{"compound": "La6GeP4", "space_group": "No. 63", "method": "r²SCAN+rVV10", "E_coh [eV/atom]": 5.50, "D_calc [g/cm3]": 5.33}
{"compound": "BaSr4Ca", "space_group": "No. 123", "method": "DFT (r2SCAN)", "E_coh [eV/atom]": 1.86, "D_calc [g/cm3]": 2.65}
{"compound": "CePaN2Se", "space_group": "I4mm", "method": "DFT (r2SCAN)", "E_coh [eV/atom]": 6.51, "D_calc [g/cm3]": 8.42, "formation energy per atom including spin-orbit coupling [eV/atom]": -2.034}
{"compound": "AlB2As3", "space_group": "P3m1", "method": "AFQMC", "E_coh [eV/atom]": 4.160}
{"compound": "Ti3Mn2RuSi3", "space_group": "No. 38", "method": "DFT (r2SCAN)", "E_coh [eV/atom]": 5.25, "D_calc [g/cm3]": 6.13}
{"compound": "SnSeS", "space_group": "No. 10", "method": "AFQMC", "E_coh [eV/atom]": 3.450}
{"compound": "CuNi4Se5", "space_group": "R3m", "method": "r²SCAN+rVV10", "E_coh [eV/atom]": 4.04, "total DOS at the Fermi energy [per eV per atom]": 0.303}
{"compound": "Na2PaSnSe4", "space_group": "No. 10", "method": "r²SCAN+rVV10", "E_coh [eV/atom]": 4.19, "D_calc [g/cm3]": 5.60, "formation energy per atom including spin-orbit coupling [eV/atom]": -1.260}
{"compound": "BaSr12Ca5", "space_group": "C2/m", "method": "DFT (r2SCAN)", "E_coh [eV/atom]": 1.88, "D_calc [g/cm3]": 2.40}
{"compound": "Ba6AuN2", "space_group": "No. 12", "method": "r²SCAN+rVV10", "E_coh [eV/atom]": 3.51, "D_calc [g/cm3]": 5.00}
{"compound": "CsInUTe3", "space_group": "No. 11", "method": "r²SCAN+rVV10", "E_coh [eV/atom]": 3.80, "D_calc [g/cm3]": 6.12, "formation energy per atom including spin-orbit coupling [eV/atom]": -0.964}
{"compound": "Na3PaNp2N6", "space_group": "No. 12", "method": "DFT (r2SCAN)", "E_coh [eV/atom]": 5.15, "D_calc [g/cm3]": 7.79, "formation energy per atom including spin-orbit coupling [eV/atom]": -1.239}
{"compound": "CoTi2WN5", "space_group": "No. 2", "method": "DFT (r2SCAN)", "E_coh [eV/atom]": 6.04}
{"compound": "Li2MnPaSe4", "space_group": "No. 119", "method": "DFT (r2SCAN)", "E_coh [eV/atom]": 4.22, "D_calc [g/cm3]": 5.72, "formation energy per atom including spin-orbit coupling [eV/atom]": -1.363}
{"compound": "Rb2AgF5", "space_group": "P4/mmm", "method": "DFT (r2SCAN)", "E_coh [eV/atom]": 3.25, "D_calc [g/cm3]": 3.89}
{"compound": "Li2MgPuO4", "space_group": "No. 119", "method": "DFT (r2SCAN)", "E_coh [eV/atom]": 5.17, "D_calc [g/cm3]": 6.60}
{"compound": "CeHICl", "space_group": "No. 164", "method": "r²SCAN+rVV10", "E_coh [eV/atom]": 4.10, "D_calc [g/cm3]": 4.96, "formation energy per atom including spin-orbit coupling [eV/atom]": -1.700}
{"compound": "GaSiCN", "space_group": "No. 156", "method": "AFQMC", "E_coh [eV/atom]": 5.578}